IrAuS₂ in C2/c, #15 by r2SCAN → Au–S nearest-neighbor distance 2.34 Å, Ir–S nearest-neighbor distance 2.35 Å
In₂Se₃ in Imm2, #44, hole trapped by its own lattice distortion by r2SCAN+rVV10 → polaron stabilization energy 0.03 eV, energy level above the valence band maximum 0.45 eV, distortion energy E_dist 0.42 eV
BeNaAsO₄ in I4̄, #82 by HSE06 → calculated lowest direct bandgap 6.77 eV, calculated E_gap with SO coupling 6.48 eV
P21/c La2SiO5(10-1) on P43212 ZnP2(001) by r2SCAN+rVV10 → ideal work of separation 0.76 J/m2, shortest interfacial contact distance 2.02 Å, potential step due to the interface dipole -1.04 eV
Fe3B7O13F in R3c by r2SCAN+U shifted to the HSE06 gap → direct optical absorption onset E_onset at 1 μm⁻¹ 4.51 eV, calculated absorption onset relative to the band gap 0.39 eV, direct optical absorption onset E_onset at 10 μm⁻¹ 6.50 eV, 589 nm absorption coefficient due to k-conserving transitions 0.00 per μm, ideal solar cell efficiency η (thickness L = 0.5 μm, direct absorption) 0.0 %
SrPt2Ge2 in P4/nmm by r2SCAN → calculated band gap 0.00 eV
CoZrY₂ in Pnma, #62 by r2SCAN → electric field gradient Vzz at Co -8.79 ×10²¹ V/m², ηQ(Co) 0.64, size of the Co NMR quadrupolar coupling CQ 89.2 MHz, highest nuclear quadrupole resonance frequency of cobalt 18.3 MHz
Ir2HfIn in I4/mmm by r2SCAN → mean atomic volume 16.9 Å^3/atom
(001) AuPd₂ surface in C2/c, #15, 4.6 Å film by LDA → calculated band gap 0.00 eV
Al₂Ag₃Ca₂ in C2/m, #12 by r2SCAN → electric field gradient Vzz at Ca 1.48 ×10²¹ V/m², ηQ(Ca) 0.77, size of the Ca NMR quadrupolar coupling CQ 1.46 MHz, highest nuclear quadrupole resonance frequency of calcium 0.293 MHz, electric field gradient Vzz at Al -0.68 ×10²¹ V/m², ηQ(Al) 0.32
GaN covered by a-Zr₀.₈Be₀.₂O₁.₈ by dielectric-dependent PBE0 (remark: a learned potential made the glass) → calculated insulator band gap 5.638 eV
Ni₂TiHfSi₂ in Amm2, #38, +1.5% biaxial strain in the (001) plane by optB86b-vdW → density of states within about 0.2 eV of the Fermi energy 0.617 states/eV per atom
NiMnSi in Pnma, #62 by r2SCAN, for the best-conducting or the mean polarisation (remark: above a zero of ε1 at 0.51 eV that is too damped to count) → energy of the lowest-lying plasmon mode for the most conducting or the mean polarization 19.83 eV
AlIn₄PAs₄ in Imm2, #44, +2% uniaxial strain along [100] by HSEsol → calculated band gap 0.93 eV
RhMnBiO₆ in P4₂nm, #102 by r2SCAN+U → worst-axis ρ0λ 106 ×10⁻¹⁶ Ω m², current spin polarization 100 %
InAg₂Mg in Fm3̄m, #225 by r2SCAN → imaginary dielectric function ε2 (interband only) at 0.5 eV 32, imaginary dielectric function ε2 (interband only) at 0.75 eV 6.4, imaginary dielectric function ε2 (interband only) at 1 eV 2.1, imaginary dielectric function ε2 (interband only) at 1.25 eV 2.1, imaginary dielectric function ε2 (interband only) at 1.5 eV 9.2, imaginary dielectric function ε2 (interband only) at 2 eV 31
CrAl₂O₅ in C2/c, #15 by r2SCAN+U → hole effective mass along [010] 2.0 mₑ, mh* (6° from c) 3.3 mₑ, hole effective mass at 6 degrees from the direction perpendicular to the bc plane 18 mₑ
HoVO4 in I41/amd, electrons by HSE06 → Seebeck coefficient at 900 K and a carrier concentration of 1e+18 cm⁻³ -653 μV/K, Seebeck coefficient at 900 K and a carrier concentration of 1e+19 cm⁻³ -455 μV/K, Seebeck coefficient at 900 K and a carrier concentration of 1e+20 cm⁻³ -261 μV/K, Seebeck coefficient at 900 K and a carrier concentration of 1e+21 cm⁻³ -99 μV/K
Al₂NiIr₂MnTi₂ in P4̄m2, #115, neutral iridium-site vacancy (site 1 of 2), 32-atom cell by PBEsol → density of states within about 0.4 eV of the Fermi energy 0.643 states/eV per atom
GaPtSrBa in R3m, #160 by WC → mean atomic volume 34.7 Å^3/atom
ZnHf₂N in Cmcm, #63 by PBEsol → lowest zone-center optical phonon frequency (negative if imaginary) 76.86 cm-1
CuK₅O₂Se in P4/mmm, #123 by r2SCAN+rVV10 → energy above the hull (EAH) 0.0 meV/atom, cohesive energy 3.16 eV/atom, calculated density 2.56 g/cc
Ni₂YLa₂ in P4/mbm, #127 by r2SCAN → volume-normalized absorption cross section of a small nanosphere in water (400–700 nm) 15 μm²/μm³, volume-normalized absorption cross section of a small nanosphere in water (700–1350 nm) 4.3 μm²/μm³
MgHgS2 in Cm, +1% biaxial strain in the (001) plane by PET-OMat-S (machine-learned potential) → mean atomic volume 25.1 Å^3/atom